formula; symmetry; theory; isochoric heat capacity CV at T = 50 K [J/(mol K)]; isochoric heat capacity CV at T = 100 K [J/(mol K)]; isochoric heat capacity CV at T = 200 K [J/(mol K)]; isochoric heat capacity CV at T = 298 K [J/(mol K)]; isochoric heat capacity CV at T = 600 K [J/(mol K)]; isochoric heat capacity CV at T = 1000 K [J/(mol K)]
ZnNa2SiO4; Pna2_1, #33; r²SCAN; 27.2; 68.0; 120.0; 148.0; 181.6; 192.0
CaB4O6F2; P-1, #2; r²SCAN; 31; 72; 133; 179; 260; 296
GaPdLiF6; P-31c, #163; r²SCAN; 27.9; 81.0; 153.9; 186.3; 213.3; 220.5
CaBa3Si2; Ibam, #72; r²SCAN; 70.8; 114.0; 138.6; 144.6; 148.2; 149.4
Pt2GdSi2; P4/nmm, #129; r²SCAN; 43.5; 75.5; 104.5; 114.5; 122.0; 123.5
La2SnS5; Pbam; r²SCAN; 52.0; 117.6; 170.4; 185.6; 196.0; 198.4
GaRhTh; P-62m, #189; r²SCAN; 34.5; 59.1; 70.2; 72.6; 74.4; 74.7
PdRb2F6; P6_3mc, #186; r²SCAN; 68.4; 117.9; 168.3; 192.6; 215.1; 220.5